Simulation summary

Task: estimate the r2SCAN result for the Mg-Ag-Zn compound Mg₄Ag₃Zn (space group No. 166).
Answer: ħω_p 7.95 eV, rms band velocity at the Fermi level 12.8 ×10⁵ m/s, ρ0 × λ 10.2 ×10⁻¹⁶ Ω m², lowest plasma frequency ωp 7.69 eV, Drude plasma energy (maximum over directions) 8.08 eV and ρλ along the most favorable axis 9.79 ×10⁻¹⁶ Ω m²

Task: estimate the r2SCAN result for ordered NiGa₀.₅Al₀.₅ (space group No. 123).
Answer: ħω_p 7.19 eV, rms band velocity at the Fermi level 7.70 ×10⁵ m/s, ρ0 × λ 7.46 ×10⁻¹⁶ Ω m², lowest plasma frequency ωp 6.85 eV, Drude plasma energy (maximum over directions) 7.36 eV and ρλ along the most favorable axis 7.28 ×10⁻¹⁶ Ω m²